r2SCAN meta-GGA run on Mg₅STe₄ in R3m, rhombohedral (remark: doubtful: two programs disagree under PBEsol) finished: cell volume V (hexagonal axes, 30 atoms) = 941.6 Å³, volume per atom = 31.39 Å³
r2SCAN meta-GGA run on Y₆NbO₁₂ in R-3, rhombohedral finished: cell volume V (hexagonal axes) = 772.0 Å³, number of formula units Z = 3
DFT (PBEsol) run on bismuth oxide (Bi₂O₃) in P-42₁c, tetragonal finished: cell volume V = 335.0 Å³, number of formula units Z = 4
PET-OMat-S (machine-learned potential) run on TaPd₇ in Fm-3m, cubic finished: cell volume V (32 atoms) = 493.3 Å³, volume per atom = 15.41 Å³
r2SCAN meta-GGA run on TaVCo₁₀Cu₄ in Cmmm, orthorhombic (remark: doubtful) finished: cell volume V (32 atoms) = 369.7 Å³
r2SCAN meta-GGA run on ThIrP in P63/mmc finished: cell volume V = 119.8 Å³, number of formula units Z = 2, volume per atom = 19.97 Å³
HSEsol run on Sn₅GeSi₄C₂ in Cm, monoclinic finished: cell volume V = 506.8 Å³, number of atoms in the cell = 24
r2SCAN meta-GGA run on strontium monobromide (SrBr) in Ibam, orthorhombic finished: cell volume V = 589.4 Å³, number of atoms in the cell = 16, volume per atom = 36.84 Å³
DFT (PBEsol) run on ZnCd₃SeS₂Te in Cm, monoclinic finished: cell volume V = 419.8 Å³, number of formula units Z = 2, volume per atom = 26.24 Å³
r2SCAN+rVV10 run on titanium trichloride (TiCl₃) in P-31c, trigonal finished: cell volume V (16 atoms) = 374.9 Å³, volume per atom = 23.43 Å³
r2SCAN meta-GGA run on Ta₅C₃N₃ in C2/m, monoclinic finished: cell volume V = 505.1 Å³, number of atoms in the cell = 44, volume per atom = 11.48 Å³
r2SCAN meta-GGA run on TiTaAu in P4/nmm, tetragonal finished: cell volume V = 103.3 Å³, number of formula units Z = 2, volume per atom = 17.22 Å³